- LiCrGe2O6 [C2/c]: the RPA on the spins' coupling (on r2SCAN+U's orbitals) (remark: too small to rank the orders) FM stabilisation energy in the random-phase approximation (RPA) 0.0 meV per magnetic atom
- CuV2O6 [P-1]: the RPA on the spins' coupling (on r2SCAN+U's orbitals) (remark: too small to rank the orders) FM stabilisation energy in the random-phase approximation (RPA) 0.0 meV per magnetic atom
- NiH₆C₄O₆ [P2₁/c, No. 14]: the RPA on the spins' coupling (on r2SCAN+U's orbitals) FM stabilisation energy in the random-phase approximation (RPA) -8 meV per magnetic atom